First-principles data

formula & space group & method & result \\
\hline
tetragonal CaMgPd & P4/nmm, #129 & GGA-PBEsol & total spin moment 0.00 μB per formula unit \\
orthorhombic Sr3Ni4Ir2As6 & Immm, #71 & r²SCAN & total spin moment 0.00 μB/formula unit \\